DFT results

V2S5 [C2/c, no. 15] / PBEsol / lowest optical phonon at the zone centre (negative if imaginary): 91.07 cm⁻¹
1L-TiNBr/1L-CdI2 / r2SCAN+rVV10 / binding energy: 9.74 meV/Å² / spacing: 3.637 Å / interface dipole: 0.003 eV
BaIn2Se4 [Cccm, no. 66] / r2SCAN+rVV10 / energy above hull: 7 meV/atom / cohesive energy: 3.86 eV/atom / density: 5.19 g/cm³
BaVN3 [Cmcm, no. 63] / r2SCAN / interband ε2 (3 eV): 6.0 / interband ε2 (5 eV): 4.5
Cs2ZrCl6 [Fm-3m, no. 225] / r2SCAN+rVV10 / rms displacement along one axis at 0 K (Cs): 0.051 Å / rms displacement along one axis at 0 K (Zr): 0.045 Å / rms displacement along one axis at 0 K (Cl): 0.065 Å
Mn5Si3O12 [I41/a, no. 88] / HSE06 / calculated least direct gap: 2.79 eV
Tl2FeSbO6 [P1, no. 1] / HSE06 / sizes of the largest moments within atomic spheres (Fe): 3.45 μB / sizes of the largest moments within atomic spheres (Tl): 0.15 μB / sizes of the largest moments within atomic spheres (O): 0.12 μB
ThAs2 [P4/nmm, no. 129] / r2SCAN / mean Bader basin volume (Th): 21.4 Å³ / mean Bader basin volume (As): 25.6 Å³
Sc2MoSi5 [I4mm, no. 107] / HSE06 (remark: doubtful: it includes the strain energy of another functional's geometry) / formation energy: -0.24 eV per atom
Pt4Zn3Al [I4/mmm, no. 139] / optB86b-vdW / density of states within about 0.2 eV of the Fermi level: 0.216 states/eV per atom
CsHIF7 (100) [P-1, no. 2], 10.2 Å film / HSEsol+SOC / calculated band gap: 5.78 eV
NbWTiC3 [P3m1] / HSE06 / bulk modulus: 225 GPa